At the DFT-PBEsol level, HfSc$_2$MgO$_6$ (space group R-3) shows a CBM effective mass of 2.50 m₀.
At the HSE06 with spin-orbit coupling where it matters, over all directions level, zircon-type yttrium orthovanadate shows a CBM effective mass of 1.13 m₀.
According to r2SCAN+rVV10, BaSrMgSbP (space group Cmc21) has a CBM effective mass of 0.39 m₀.
According to DFT-r2SCAN, SnCa$_2$GeN$_4$ (space group Pmn2$_1$) has a CBM effective mass of 0.22 m₀.
According to WC, AgHF$_2$ (silver hydrogen fluoride) (space group P6$_3$/mmc) ((0001) plane strained biaxially by +2.4%, remaining dimensions unchanged) has a CBM effective mass of 0.60 m₀.
According to rev-vdW-DF2, SnGeHf$_2$Br$_{12}$ (space group C2/m) (remark: doubtful) has a CBM effective mass of 0.58 m₀.
At the TASK level, Al$_2$In$_3$As$_3$Sb$_2$ (space group R3m) shows a CBM effective mass of 0.07 m₀.
According to DFT-r2SCAN, HfTb$_2$S$_5$ (space group Pnma) has a CBM effective mass of 0.69 m₀.
At the DFT (LDA) level, Li$_3$NaCl$_2$I$_2$ (space group C2) shows a CBM effective mass of 0.38 m₀.
At the DFT-r2SCAN level, Y$_2$O$_2$Se (yttrium oxyselenide) (space group P-3m1) shows a CBM effective mass of 0.67 m₀.
According to DFT-r2SCAN, LiGeSe2 (space group P-1) has a CBM effective mass of 0.40 m₀.
At the HSE06+D3(BJ) level, C$_4$H$_6$Te$_2$ (space group Fdd2) (remark: doubtful) shows a CBM effective mass of 1.80 m₀.